InGa₂Al₂P₅ (indium gallium aluminum phosphide) in Imm2
functional: GFN1-xTB (tight binding)
unit-cell volume (20 atoms): 451.1 Å³

KNa₂TlCl₄ (potassium sodium thallium chloride) in P2/m
functional: HSE06
unit cell volume: 221.2 Å³
number of formula units Z: 1